First-principles data

r2SCAN meta-GGA run on AcPtGeO6 [P312] finished: saturation magnetization = 0.095 T, spin polarisation P(EF) = -98 %
r²SCAN with HSE06 band edges run on Cu2ZnIn2S5 [Cm], F on S's site, site 2a at 0.5 0 0.77, in the growth that favours it most finished: defect formation energy at the valence band maximum (q = +1) = 0.32 eV, defect formation energy at the valence band maximum (q = 0) = 1.46 eV, defect formation energy at the valence band maximum (q = -1) = 2.77 eV
r2SCAN meta-GGA run on AcBeGe [P63/mmc] finished: bulk modulus = 74 GPa
PET-OMat-S (machine-learned potential) run on Y4PtAl3 [Pmm2] finished: formation energy = -0.64 eV/atom